DFT results

beryllium silicate [R-3, rhombohedral] by PBE -> B_0 175 GPa [expt.: bulk modulus = 208.6 GPa (phenakite, 298 K)]
Mn5AuS8 [F-43m, cubic] by r2SCAN -> B_0 77 GPa